Calculations on CaMg5Pd2 in Immm with DFT (r2SCAN) yield an ω<sub>p</sub> of 5.77 eV, a v<sub>F</sub>,rms of 7.58 ×10⁵ m/s, a ρλ of 12.2 ×10⁻¹⁶ Ω m², a plasma frequency along the direction where it is lowest of 5.48 eV, a largest principal plasma frequency of 5.91 eV and a resistivity–mean free path product along the best axis of 11.7 ×10⁻¹⁶ Ω m².
With DFT (r2SCAN), we obtain for HfAgIn2 in P4/mmm an ω<sub>p</sub> of 4.76 eV, a v<sub>F</sub>,rms of 7.32 ×10⁵ m/s, a ρλ of 17.3 ×10⁻¹⁶ Ω m², a plasma frequency along the direction where it is lowest of 4.52 eV, a largest principal plasma frequency of 5.21 eV and a resistivity–mean free path product along the best axis of 14.3 ×10⁻¹⁶ Ω m².
Calculations on cubic ordered Hf<sub>0.75</sub>Ti<sub>0.25</sub>N in Pm-3m with DFT (r2SCAN) yield an ω<sub>p</sub> of 7.35 eV, a v<sub>F</sub>,rms of 7.95 ×10⁵ m/s and a ρλ of 7.55 ×10⁻¹⁶ Ω m².
Calculations on trigonal Ni<sub>3</sub>CuGa<sub>2</sub> in P-3m1 with DFT (r2SCAN) yield an ω<sub>p</sub> of 5.60 eV, a v<sub>F</sub>,rms of 5.19 ×10⁵ m/s, a ρλ of 8.70 ×10⁻¹⁶ Ω m², a plasma frequency along the direction where it is lowest of 5.10 eV, a largest principal plasma frequency of 5.83 eV and a resistivity–mean free path product along the best axis of 8.04 ×10⁻¹⁶ Ω m².
Calculations on rhombohedral Fe<sub>3</sub>Rh<sub>4</sub>Zn in R-3m with DFT (r2SCAN) yield an ω<sub>p</sub> of 4.40 eV, a v<sub>F</sub>,rms of 5.73 ×10⁵ m/s, a ρλ of 23.1 ×10⁻¹⁶ Ω m², a plasma frequency along the direction where it is lowest of 4.38 eV, a largest principal plasma frequency of 4.40 eV and a resistivity–mean free path product along the best axis of 21.5 ×10⁻¹⁶ Ω m².
With DFT (r2SCAN), we obtain for rhombohedral Zn<sub>17</sub>Al<sub>2</sub> in R-3m an ω<sub>p</sub> of 6.37 eV, a v<sub>F</sub>,rms of 8.70 ×10⁵ m/s, a ρλ of 11.5 ×10⁻¹⁶ Ω m², a plasma frequency along the direction where it is lowest of 5.46 eV, a largest principal plasma frequency of 6.77 eV and a resistivity–mean free path product along the best axis of 10.3 ×10⁻¹⁶ Ω m².
Calculations on HfPt12Sn3 in P4/mmm with DFT (r2SCAN) yield an ω<sub>p</sub> of 2.00 eV, a v<sub>F</sub>,rms of 3.04 ×10⁵ m/s, a ρλ of 39.9 ×10⁻¹⁶ Ω m², a plasma frequency along the direction where it is lowest of 1.72 eV, a largest principal plasma frequency of 2.12 eV and a resistivity–mean free path product along the best axis of 35.8 ×10⁻¹⁶ Ω m².
With DFT (r2SCAN), we obtain for cubic Ra<sub>2</sub>ScIrO<sub>6</sub> in Fm-3m an ω<sub>p</sub> of 1.67 eV, a v<sub>F</sub>,rms of 2.21 ×10⁵ m/s, a ρλ of 43.3 ×10⁻¹⁶ Ω m² and a degree of spin polarization of the current of -100 %.